Simulation summary

Crystal	Space group	Theory	Unit cell volume (64 atoms) [Å³]
Se	C2/c	r2SCAN+D3(BJ)	1881